DFT results

Compound & Symmetry & Method & Result \\
\hline
TlAgTe & Pnma & GGA-PBEsol & volume of the conventional unit cell (Z = 4) 321.8 Å³ \\
nitratine (NaNO3) & - & SevenNet-0 (machine-learned potential) & volume of the conventional unit cell (hexagonal axes, 30 atoms) 391.1 Å³; volume per atom 13.04 Å³ \\
Ag2AuIn & P4/mmm & HISS & cell volume 73.72 Å³; number of atoms in the cell 4; volume per atom 18.43 Å³ \\
CaMgP2Te3Se3 & P1 & PET-MAD-S 1.6+D3(BJ) (machine-learned potential) & unit cell volume 282.5 Å³; number of atoms in the cell 10 \\
IrBe2B2 & I4/mmm & GGA-PBE & volume of the conventional unit cell 84.80 Å³; number of formula units Z 2; volume per atom 8.480 Å³ \\
Ag3Cd & I4/mmm & r²SCAN & volume of the conventional unit cell 143.4 Å³; number of atoms in the cell 8 \\
Li3CrO4 & Pmn21 & r²SCAN & volume of the unit cell 166.1 Å³; number of formula units Z 2; volume per atom 10.38 Å³ \\
Ni2SnIn & P4/mmm & optB88-vdW & volume of the unit cell (4 atoms) 63.78 Å³ \\
Cd2SeTe & P-4m2 & GGA-PBEsol & cell volume V 123.4 Å³; number of formula units Z 1 \\
Ba2CuNi3P8 & P-4m2 & GAM & unit-cell volume 248.8 Å³; number of formula units Z 1 \\
Nb6RhNi & Pm-3 & MS-B86bl & conventional cell volume 132.5 Å³; number of formula units Z 1 \\
Li3Mn2FeO6 & C2/m & r2SCAN+U & cell volume (Z = 2) 218.6 Å³ \\